{"compound": "Br2ClInSr", "space_group": "No. 11", "system": "under biaxial strain of -1.2% in the (001) plane", "method": "r²SCAN", "distance from strontium to the furthest atom in its first coordination sphere [Å]": 3.128, "out-of-plane strain ε_⊥ for the (001) orientation [%]": 1.272}
{"compound": "AsHSr", "space_group": "No. 11", "system": "under biaxial strain of +0.8% in the (010) plane", "method": "HSE", "distance from strontium to the furthest atom in its first coordination sphere [Å]": 2.764, "out-of-plane strain ε_⊥ for the (010) orientation [%]": -0.526}
{"compound": "SrO3 (strontium oxide)", "space_group": "No. 41", "system": "at 5 GPa", "method": "r²SCAN", "distance from strontium to the furthest atom in its first coordination sphere [Å]": 3.290, "volume strain ε_V [%]": -6.732}